Calculated properties

Ca3HfZrO7 (space group P2_1, no. 4)
functional: r2SCAN
cell volume: 320.9 Å³
number of atoms in the cell: 24

Heusler-type trimanganese silicide
functional: PET-OMat-S (machine-learned potential)
conventional cell volume: 177.4 Å³
number of atoms in the cell: 16

Be4ZrN4 (space group I4/m, no. 87)
functional: r2SCAN
volume of the unit cell (Z = 2): 142.0 Å³

Al5GaAs4Sb2 (space group P1, no. 1)
functional: PBE
volume of the conventional unit cell: 307.8 Å³
number of atoms in the cell: 12

AsTe (space group P-3m1, no. 164)
functional: r²SCAN+D4
conventional cell volume (Z = 6): 322.3 Å³
volume per atom: 26.86 Å³

ordered Sn0.5Ge0.5As (space group Ima2, no. 46)
functional: r2SCAN
unit-cell volume (16 atoms): 364.3 Å³

SmFe4Co (space group P-6m2, no. 187)
functional: r2SCAN
conventional cell volume (Z = 1): 89.94 Å³

zinc-blende GaSb (space group F-43m)
functional: PBE+D4
unit-cell volume: 231.7 Å³
number of formula units Z: 4
volume per atom: 28.96 Å³

Hf2ZrTiO8 (space group I-4, no. 82)
functional: PBE
unit cell volume (24 atoms): 266.4 Å³

InAl4 (space group I4/mmm, no. 139)
functional: MACE-MPA-0 (machine-learned potential)
unit-cell volume: 184.0 Å³
number of formula units Z: 2
volume per atom: 18.40 Å³

ordered Hf0.5Zr0.5Mo2 (space group F-43m, no. 216)
functional: PET-OMat-S (machine-learned potential)
cell volume: 437.4 Å³
number of atoms in the cell: 24
volume per atom: 18.22 Å³

CaB2C2 (space group I4/mcm, no. 140)
functional: LDA
unit cell volume (Z = 4): 200.3 Å³
volume per atom: 10.01 Å³